Computed values

| crystal | symmetry | method | result |
|---|---|---|---|
| F5MgMn | P21/c | r²SCAN+SOC | orbital moments (spins along [−0.06 0 1], Mn) -0.025 μB |
| ScHf2Fe | Cmcm | r²SCAN+SOC | orbital moments (spins along a, Hf) -0.010 μB; orbital moments (spins along a, Fe) 0.035 μB |
| CuFe2Ga | I4/mmm | r²SCAN+SOC | orbital moments (spins along c, Cu) 0.003 μB; orbital moments (spins along a, Cu) 0.005 μB |
| I4Li2V | Cmmm | r²SCAN+SOC | orbital moments (spins along a, V) 0.021 μB |
| B2Fe5Hf2V | P4/mbm | r²SCAN+SOC | orbital moments (spins along c, Hf) -0.001 μB; orbital moments (spins along c, V) -0.003 μB; orbital moments (spins along a, Hf) -0.003 μB; orbital moments (spins along a, V) -0.002 μB |
| CaCu5-type LaNi5 | P6/mmm | r²SCAN+SOC | orbital moments (spins along c, La) -0.004 μB |
| Rb2PtO2 | I4/mmm | r²SCAN+SOC | orbital moments (spins along c, Pt) 0.078 μB; orbital moments (spins along [1 −1 0], O) 0.017 μB |
| CoMnNbTi | F-43m | r²SCAN+SOC | orbital moments (spins along a, Ti) -0.008 μB; orbital moments (spins along a, Mn) -0.004 μB; orbital moments (spins along a, Co) 0.045 μB |
| CoFe3W2 | P63/mmc | r²SCAN+SOC | orbital moments (spins along c, W) -0.023 μB; orbital moments (spins along c, Fe) 0.077 μB; orbital moments (spins along c, Co) 0.173 μB; orbital moments (spins along a, W) -0.012 μB; orbital moments (spins along a, Fe) 0.111 μB; orbital moments (spins along a, Co) 0.129 μB |
| Al4CoRh2 | P4/mmm | r²SCAN+SOC | orbital moments (spins along a, Co) 0.030 μB |
| In3Mg2S8V | R-3m | r²SCAN+SOC | orbital moments (spins along [110], V) -0.035 μB |
| BiMg2MnO6 | R3 | r²SCAN+SOC | orbital moments (spins along c, Bi) 0.004 μB; orbital moments (spins along a, Bi) 0.004 μB |
| Mn3SiTi2 | P63/mmc | r²SCAN+SOC | orbital moments (spins along c, Ti) -0.007 μB |
| CdCl6Tc | P-31m | r²SCAN+SOC | orbital moments (spins along [0 0.01 1], Cl) 0.003 μB; orbital moments (spins along [0 1 −0.01], Cl) 0.002 μB |
| MnNi2AuN | P4/mmm | r²SCAN+SOC | orbital moments (spins along a, Ni) 0.032 μB; orbital moments (spins along b, Ni) 0.013 μB |
| Fe3Nb2V | P63/mmc | r²SCAN+SOC | orbital moments (spins along c, Nb) -0.001 μB; orbital moments (spins along a, Nb) -0.007 μB |
| CuNiS4Sn | Imma | r²SCAN+SOC | orbital moments (spins along b, Ni) 0.048 μB |
| TiMnNiGa | F-43m | r²SCAN+SOC | orbital moments (spins along c, Ni) 0.015 μB; orbital moments (spins along a, Ni) 0.003 μB |
| Co5B2P | I4/mcm | r²SCAN+SOC | orbital moments (spins along c, P) 0.002 μB; orbital moments (spins along a, P) 0.001 μB |
| Ti3V2Zn | P4/mmm | r²SCAN+SOC | orbital moments (spins along c, V) -0.022 μB; orbital moments (spins along a, V) -0.021 μB |
| ThCo2Si2 | I4/mmm | r²SCAN+SOC | orbital moments (spins along c, Th) -0.002 μB; orbital moments (spins along c, Co) 0.035 μB; orbital moments (spins along a, Co) 0.040 μB |
| CrFe2Pt | P4/mmm | r²SCAN+SOC | orbital moments (spins along c, Cr) 0.027 μB; orbital moments (spins along c, Pt) 0.048 μB; orbital moments (spins along a, Cr) 0.005 μB; orbital moments (spins along a, Pt) 0.036 μB |
| MnRb2Sc2Se6 | C2/m | r²SCAN+SOC | orbital moments (spins along b, Mn) 0.026 μB |
| Al2Cl8Ti | C2/c | r²SCAN+SOC | orbital moments (spins along b, Ti) -0.026 μB |
| CrMnTiV | P4mm | r²SCAN+SOC | orbital moments (spins along c, Ti) -0.004 μB; orbital moments (spins along c, V) -0.020 μB; orbital moments (spins along a, Ti) -0.006 μB; orbital moments (spins along a, V) -0.021 μB |
| C18H22CuN4O6 | P-1 | r²SCAN+SOC | orbital moments (spins along [0.03 −0.20 1], Cu) 0.019 μB; orbital moments (spins along [0.67 1 −0.26], Cu) 0.023 μB |
| Fe3NiRh12 | P4/mmm | r²SCAN+SOC | orbital moments (spins along c, Ni) 0.061 μB; orbital moments (spins along a, Ni) 0.068 μB |
| FeLaSn | P4/nmm | r²SCAN+SOC | orbital moments (spins along a, Fe) 0.074 μB |
| FeIrZr4 | I422 | r²SCAN+SOC | orbital moments (spins along c, Ir) -0.001 μB; orbital moments (spins along a, Fe) 0.049 μB |
| O3ScV | R-3 | r²SCAN+SOC | orbital moments (spins along c, V) -0.027 μB; orbital moments (spins along a, V) -0.037 μB |
| PPt5V | P4/mmm | r²SCAN+SOC | orbital moments (spins along c, V) 0.097 μB; orbital moments (spins along a, V) 0.105 μB |
| CoNi2Y | R-3m | r²SCAN+SOC | orbital moments (spins along c, Ni) 0.027 μB; orbital moments (spins along a, Ni) 0.027 μB |